Na2Ho2B2TeO10 (space group P21/c)
functional: r2SCAN
size of the B NMR quadrupolar coupling C_Q: 2.63 MHz
highest-frequency B NQR line: 1.35 MHz
Te-site V_zz: 15.4 ×10²¹ V/m²
electric field gradient asymmetry η at the tellurium nucleus: 0.29

ScZrAl (space group I4mm), (100) facet, 11.0 Å thick film
functional: r²SCAN+SOC
work function: 3.52 eV

CaNb2O6 (space group Pbcn)
functional: PBE0
calculated E_g^dir: 6.31 eV

BaTiTeO6 (space group P-31c)
functional: r2SCAN
average frequency weighted by the Ba partial VDOS: 90 1/cm
average frequency weighted by the Ti partial VDOS: 315 1/cm
average frequency weighted by the Te partial VDOS: 246 1/cm
average frequency weighted by the O partial VDOS: 448 1/cm

ZnGa2TeSe3 (space group P1), electrons as charge carriers
functional: r²SCAN + SOC
thermoelectric power (TEP) at 300 K with doping of 1e+18 per cubic centimetre: -302 μV/K
thermoelectric power (TEP) at 300 K with doping of 1e+19 per cubic centimetre: -148 μV/K
thermoelectric power (TEP) at 300 K with doping of 1e+20 per cubic centimetre: -53 μV/K

Sc2TiZn3 (space group P4/mmm)
functional: r2SCAN
C11: 124 GPa
C12: 76.7 GPa
C13: 71.5 GPa
C33: 133 GPa
C44: 82.2 GPa
C66: 88.2 GPa

V2Cr13 (space group P-1)
functional: r2SCAN
E_f: 0.01 eV atom⁻¹

Zr2Ni3Pt3 (space group Pmmm)
functional: r2SCAN
average interband ε₂ between 800 and 2500 nm: 20

Sr5SeS4 (space group C2/m), Sr monovacancy, Wyckoff position 2a at (0, 0, 0), chemical potentials most favourable to the defect
functional: r²SCAN+rVV10 with HSE06 band edges
E_form (E_F at midgap): 1.37 eV

Cd2SnGeAs4 (space group I-4)
functional: HSE06 + SOC
relaxation-time-normalized electrical conductivity of the undoped crystal parallel to the a axis at 300 K: 0.00034 ×10¹⁸ per Ω m s
relaxation-time-normalized electrical conductivity of the undoped crystal parallel to the a axis at 600 K: 0.049 ×10¹⁸ per Ω m s
relaxation-time-normalized electrical conductivity of the undoped crystal parallel to the a axis at 900 K: 0.32 ×10¹⁸ per Ω m s
relaxation-time-normalized electrical conductivity of the undoped crystal parallel to the c axis at 300 K: 0.00044 ×10¹⁸ per Ω m s
relaxation-time-normalized electrical conductivity of the undoped crystal parallel to the c axis at 600 K: 0.058 ×10¹⁸ per Ω m s
relaxation-time-normalized electrical conductivity of the undoped crystal parallel to the c axis at 900 K: 0.37 ×10¹⁸ per Ω m s

EuMgNiH4 (space group P213)
functional: r2SCAN
Eu-site V_zz: 16.5 ×10²¹ V/m²
electric field gradient asymmetry η at the europium nucleus: 0.00
size of the Eu NMR quadrupolar coupling C_Q: 361 MHz
highest-frequency Eu NQR line: 108 MHz
Mg-site V_zz: 2.52 ×10²¹ V/m²
electric field gradient asymmetry η at the magnesium nucleus: 0.00

ZnMo2O4 (space group Fd-3m), calculated at 600 K
functional: r²SCAN+U
wavenumber below which vibrational modes carry 50% of the heat current: 73 1/cm
wavenumber below which vibrational modes carry 90% of the heat current: 166 1/cm

C6H26As2Mn3N8S6 (space group P-1)
functional: r²SCAN+rVV10 and HSE06
high-frequency relative permittivity: 3.57
ionic contribution to the dielectric constant: 2.96
RI: 1.89
n_max − n_min: 0.131
reflectance R (hν < E_g): 0.095
electronic dipole polarizability: 59.3 Å³ per formula unit

rhombohedral Bi, ε_biax = +1.6% in the (11-20) plane
functional: r2SCAN
average DOS within approximately ±0.2 eV of the Fermi level: 0.082 states/eV per atom
ΔE vs. the undeformed cell: 2.845 meV atom⁻¹
mean in-plane stress (negative in compression): 0.782 GPa

La3RhGa3Sn2 (space group P-62m)
functional: r2SCAN
Ga-site V_zz: -8.11 ×10²¹ V/m²
electric field gradient asymmetry η at the gallium nucleus: 0.17
size of the Ga NMR quadrupolar coupling C_Q: 33.5 MHz
highest-frequency Ga NQR line: 16.9 MHz
Sn-site V_zz: -21.7 ×10²¹ V/m²
electric field gradient asymmetry η at the tin nucleus: 0.00

WFeIr2 (space group Cmcm), (010) surface
functional: r2SCAN
work function: 4.96 eV